DFT results

Q: What does r2SCAN+rVV10 give for the copper magnesium zinc telluride CuMgZnTe$_3$ in C2/m, no. 12?
A: The total magnetic moment per formula unit is 0.00 μB.

Task: estimate the DFT (PBE) result for H$_3$B$_7$O$_9$ in C2, no. 5.
Answer: net magnetic moment 0.00 μB per formula unit

Q: What does r2SCANh give for NaReO4 in P-1?
A: The magnetic moment is 0.00 μB per formula unit.

Q: What does DFT (r2SCAN) give for Fe$_5$Ga$_3$Sn$_2$ intermetallic in Cmcm, no. 63?
A: The total magnetic moment is 11.79 μB per formula unit.

Q: What does DFT (r2SCAN) give for K2Cu3P4O12F4 in P21/c?
A: The total spin moment is 1.0 μB/formula unit.

Task: estimate the vdW-DF2 result for FeNi$_3$ intermetallic in P4/mmm, no. 123.
Answer: net moment m per formula unit 4.34 μB

Task: estimate the HISS result for Fe$_2$Co$_2$Pt$_5$Au$_3$ intermetallic in Cm, no. 8 (remark: another spin order may be lower).
Answer: net magnetic moment 13.31 μB per formula unit

Q: What does DFT (PBEsol) give for HfCo2Ni2In3 in P-4m2 (remark: another spin order may be lower)?
A: The net moment per formula unit is 0.96 μB.

Q: What does DFT (r2SCAN) give for PtPd2PrB in P4mm, #99 (remark: 4f moments left out)?
A: The magnetic moment is 0.00 μB per formula unit.

Task: estimate the DFT-LDA result for VMoS$_2$Se$_2$ in P$\bar{6}$m2, no. 187.
Answer: net moment per formula unit 0.00 μB

Task: estimate the DFT (r2SCAN) result for the platinum titanium oxide Pt$_2$TiO$_6$ in Pbcn, no. 60.
Answer: magnetic moment 0.00 μB per formula unit

Q: What does r2SCAN+rVV10 give for SnH$_2$F$_2$ in Im$\bar{3}$m, no. 229?
A: The net moment per formula unit is 0.00 μB.